## Ca2PdCuN (P4/mmm)
r2SCAN results
elastic constant (C11): 144 GPa
elastic constant (C12): 32.6 GPa
elastic constant (C13): 42.4 GPa
elastic constant (C33): 223 GPa
elastic constant (C44): 33.3 GPa
elastic constant (C66): 43.8 GPa

## ZrRhPdAl (I-4m2)
LDA results
energy of formation: -0.88 eV per atom

## PdAlO2 (R-3m)
PBEsol results
elastic constant C33: 651.5 GPa
elastic constant C44: 53.40 GPa
Drude plasma energy (mean over directions): 3.990 eV
Drude plasma energy (in the basal plane): 4.826 eV
Drude plasma energy (along c): 1.085 eV
resistivity times mean free path, ρλ (mean over directions): 22.89 10⁻¹⁶ Ω m²

## ScSb3Te6 (R-3m)
r2SCAN and r2SCAN+rVV10 results
static permittivity: 55.0

## KSbSe2 (P-1)
r2SCAN+rVV10 results
mean Bader basin volume (K): 21.0 Å³
mean Bader basin volume (Sb): 27.3 Å³
mean Bader basin volume (Se): 36.3 Å³

## CuAsO2 (C2)
r2SCAN results
remark: signs depend on the cell's orientation
Pockels coefficient (r52): -0.55 pm/V
Pockels coefficient (r22): -0.52 pm/V

## W2SeS3 (Pm), S(W) defect, Wyckoff site 1b, x = 0.49, y = 0.5, z = 1.0
r2SCAN+rVV10 with HSE06 band edges results
zero phonon line (hole capture at charge -1): 0.77 eV
relaxation energy (hole capture at charge -1): 0.03 eV
emission peak if radiative (hole capture at charge -1): 0.74 eV
emission width at 300 K (hole capture at charge -1): 0.09 eV

## Ba3As14(001) (P2_1/c)/SrNiF6(10-10) (R-3m) stack
r2SCAN+rVV10 with HSE06 band edges results
valence offset (film less substrate): 3.03 eV
conduction offset (film less substrate): 0.950 eV

## PrSiP3(1 1 0) surface (Pna2_1), half a plane of P termination above SiP, Pr, Pr, P, SiP (out of SiP2) and P
r2SCAN results
remark: 4f levels left out
tensile surface stress averaged over directions: 0.2 N/m

## In2SnI4 (C2/m)
PET-OMat-S (machine-learned potential) results
energy of formation: -0.61 eV per atom

## Tl4CrBr7 (C2/m)
r2SCAN+U+rVV10 results
mean Bader charge (Tl): 0.69 e
mean Bader charge (Cr): 1.45 e
mean Bader charge (Br): -0.60 e

## Ta3O2 (Aem2)
r2SCAN results
reflectance (450 nm): 45 %
reflectance (550 nm): 50 %
reflectance (633 nm): 51 %
reflectance (650 nm): 51 %

## primitive tetragonal DyRh4B4
r2SCAN results
mean Bader charge (Dy): 1.76 e
mean Bader charge (Rh): -0.33 e
mean Bader charge (B): -0.11 e

## BiInS3 (Pnma), In(Bi) defect, at the chemical potential limit most favorable to the defect
r2SCAN+rVV10 with HSE06 band edges results
remark: further charges may be stable
formation energy with Fermi level at valence band top (charge +2): 0.45 eV
formation energy with Fermi level at valence band top (charge +1): 0.64 eV
formation energy with Fermi level at valence band top (charge 0): 0.64 eV
formation energy with Fermi level at valence band top (charge -1): 2.67 eV
formation energy with Fermi level at valence band top (charge -2): 4.78 eV

## Y2O3 (P2_1/m)
r2SCAN results
electron density of states mass: 1.5 m_e
effective density of conduction states at 300 K: 4.5e+19 per cm³
distance to the next conduction band: 0.10 eV
hole mass: 4.9 m_e
hole density of states mass: 3.8 m_e
effective density of valence states at 300 K: 1.9e+20 per cm³

## CaZnCdWO6 (R3)
LDA results
mean electron mass: 1.57 electron masses